Computed values

| Compound | Space group | Case | Method | Remark | Result |
|---|---|---|---|---|---|
| Pb2PdBr6 (lead palladium bromide) | #14 | electron carriers | r²SCAN with spin–orbit coupling | The undoped crystal's own electrons and holes change the coefficient by 10 μV/K or more up to 10¹⁸ per cm³ at 900 K, and the second set's often at heavier doping and lower temperature too. Those values hang on the gap, and on giving electrons and holes the same relaxation time. r2SCAN usually makes a gap too narrow. HSE06 gives these bands a gap of 2.34 eV | Seebeck coefficient α for a doping density of 1e+18/cm³ at 900 K -612 uV/K; Seebeck coefficient α for a doping density of 1e+19/cm³ at 900 K -550 uV/K; Seebeck coefficient α for a doping density of 1e+20/cm³ at 900 K -352 uV/K; Seebeck coefficient α for a doping density of 1e+21/cm³ at 900 K -147 uV/K |
| CsKAuP (cesium potassium gold phosphide) | #11 | - | PBEsol | - | calculated smallest valence-to-conduction band gap at the same k-point 0.786 eV |